| crystal | space group | method | remark | result |
|---|---|---|---|---|
| CuV6O15 | P-1 | r²SCAN | - | volume of the conventional unit cell (44 atoms) 521.4 Å³ |
| Sr2FeCrO5 | Ima2 | r2SCAN+U | - | volume of the conventional unit cell 479.9 Å³; number of atoms in the cell 36; volume per atom 13.33 Å³ |
| Ti3Cu4 | I4/mmm | BEEF-vdW | - | volume of the conventional unit cell (Z = 2) 199.3 Å³ |
| orthorhombic ordered Mg0.5Cd0.5Se0.5Te0.5 | Pmm2 | LDA | - | volume of the conventional unit cell (4 atoms) 119.6 Å³ |
| tetragonal iron thiogallate | P-42m | HSE06 | not the ground state | volume of the conventional unit cell (7 atoms) 149.6 Å³ |
| monoclinic HfVO4 | C2/m | r2SCAN+U | - | volume of the conventional unit cell 311.5 Å³; number of formula units Z 4 |
| orthorhombic Ag3Al5 | Cmm2 | PET-MAD-S 1.6 (machine-learned potential) | - | volume of the conventional unit cell 261.4 Å³; number of formula units Z 2; volume per atom 16.34 Å³ |
| Zn5Se4Te | I4/mmm | MACE-MPA-0 (machine-learned potential) | - | volume of the conventional unit cell 404.9 Å³; number of atoms in the cell 20 |